DFT results

Compound & Symmetry & Method & Remark & Result \\
\hline
Pt2AgCu3 & P4/mmm & EAM (force field) & doubtful: it relaxed to a cell whose proportions differ from the given one's by over 8% & unit cell volume 80.59 Å³; number of atoms in the cell 6 \\
Li2Nb2O3Te3 & R3 & SevenNet-l3i5 (machine-learned potential) & - & unit cell volume (hexagonal axes) 583.1 Å³; number of atoms in the cell 30; volume per atom 19.44 Å³ \\
Hf$_{4}$Re$_{3}$Co & Im-3m & r²SCAN & - & unit cell volume (16 atoms) 272.6 Å³; volume per atom 17.04 Å³ \\
Mg$_{5}$Au & P4/mmm & LDA & - & unit cell volume (Z = 1) 121.1 Å³ \\
In$_{4}$GaAsSb$_{4}$ & R3m & r²SCAN & - & unit cell volume (hexagonal axes) 977.8 Å³; number of formula units Z 3; volume per atom 32.59 Å³ \\
ordered Ge$_{0.6}$Si$_{0.4}$ & P4$_{1}$2$_{1}$2 & r²SCAN+rVV10 & - & unit cell volume (20 atoms) 436.4 Å³ \\
Li6SbO5I & F-43m & r²SCAN+D3(BJ)-ATM & - & unit cell volume 660.2 Å³; number of atoms in the cell 52; volume per atom 12.70 Å³ \\
L10 AgAu & P4/mmm & MACE-MPA-0 (machine-learned potential) & - & unit cell volume (Z = 1) 35.94 Å³ \\
K2CrI6O18 & P-1 & PBE+U & - & unit cell volume (27 atoms) 439.8 Å³; volume per atom 16.29 Å³ \\
CdHg2Te3 & Imm2 & Stillinger-Weber (force field) & - & unit cell volume 405.5 Å³; number of formula units Z 2 \\
ordered CsAuI$_{0.5}$Cl$_{2.5}$ & I4mm & r²SCAN+rVV10 & - & unit cell volume (20 atoms) 631.8 Å³ \\
In$_{4}$B$_{4}$As$_{3}$Bi$_{5}$ & Pmm2 & GGA-PBEsol & - & unit cell volume 400.3 Å³; number of formula units Z 1; volume per atom 25.02 Å³ \\
MgMn$_{2}$Zn$_{4}$O$_{7}$ & R3m & GGA-PBEsol & not the ground state & unit cell volume (hexagonal axes) 509.7 Å³; number of atoms in the cell 42; volume per atom 12.14 Å³ \\
TlAuSe2 & P4/mbm & r²SCAN+rVV10 & - & unit cell volume 213.0 Å³; number of formula units Z 2 \\
LaAg$_{2}$Ga$_{2}$ & I4/mmm & revTPSS & - & unit cell volume 204.5 Å³; number of atoms in the cell 10 \\
Co$_{2}$Cu$_{3}$ & R-3m & EAM (force field) & - & unit cell volume (hexagonal axes) 173.4 Å³; number of formula units Z 3 \\